Calculated properties

cubic Ni-Pd-Cu compound NiPd2Cu in Fm-3m, cubic
functional: DFT-r2SCAN
density of states at the Fermi level: 0.91 per eV per atom

rhombohedral YIn(BO3)2 in R-3, rhombohedral, (10-14) face, outermost layer O, subsurface O and YInB2O2, from the bulk band edges
functional: DFT-HSE06
surface ionization potential (IP): 7.94 eV

tetragonal Sc-Ta-Pd compound ScTaPd6 in P4/mmm, tetragonal
functional: DFT-r2SCAN
remark: metallic, and in good metals electrons carry most of the heat
B/G: 2.11
longitudinal wave velocity: 5.17 km/s
transverse elastic wave velocity vt: 2.79 km/s
mean acoustic wave velocity: 3.11 km/s
Debye temperature θD: 372 K
κph,min: 0.97 W m⁻¹ K⁻¹

Sc3Hf3N5 in C2/m
functional: DFT-r2SCAN
formation enthalpy: -1.91 eV per atom

tetragonal La2Ni4GeSb3 in P-4m2, tetragonal, As atom occupying a Sb lattice site (As_Sb) (4-fold site), on 1 of 12 sublattice sites
functional: DFT-PBEsol
substitution energy E_sub: -0.54 eV

monoclinic La-Co-Zn-Cd compound La4Co2ZnCd2 in Pm, monoclinic, -3% equibiaxial strain in (001)
functional: DFT-PBEsol
near-Fermi-level density of states (DOS, window half-width ≈ 0.2 eV): 0.794 states/eV per atom
energy relative to the unstrained structure: 9.543 meV per atom
average in-plane normal stress (+ tensile, − compressive): -2.059 GPa

Mg9LaRh3 in P-1
functional: DFT-r2SCAN
a: 5.655 Å
b lattice parameter: 7.252 Å
c-axis length: 7.386 Å

orthorhombic Mg-Ag-Sn compound MgAg3Sn in Cmcm, orthorhombic
functional: DFT-r2SCAN
cell volume per atom: 18.9 Å^3/atom

In2Ga5As7 in I-4m2
functional: DFT-r2SCAN
remark: without LO-TO splitting
highest-frequency Γ mode without LO–TO splitting: 272 cm^-1

NaCu(SO4)F in C2/c
functional: r2SCAN+U
average Na Bader charge: 0.91 e
average Cu Bader charge: 1.40 e
average S Bader charge: 4.06 e
average O Bader charge: -1.41 e
average F Bader charge: -0.73 e

orthorhombic digallium trisulfide in Imm2, orthorhombic, Mg atom occupying a Ga lattice site (Mg_Ga)
functional: r2SCAN with HSE06 band edges
0–0 transition energy for electron capture starting from charge state 0: 1.75 eV
lattice relaxation energy for electron capture by the 0 charge state: 0.54 eV
mean phonon energy of the q → q − 1 electron-capture transition with q = 0: 31 meV
Huang–Rhys factor (lower bound) for electron capture in the 0 charge state: 17.4
classical ΔEb for nonradiative electron capture at charge 0: 0.68 eV
emission peak energy for radiative electron capture in charge state 0: 1.21 eV

monoclinic Cu7AlSe8 (copper aluminum selenide) in C2, monoclinic
functional: DFT-r2SCAN
principal component of the electric field gradient at the aluminum site: 0.11 ×10²¹ V/m²
asymmetry parameter of the electric field gradient at Al: 0.02
unsigned quadrupole coupling constant (QCC) of Al: 0.404 MHz
max. NQR freq. (Al): 0.121 MHz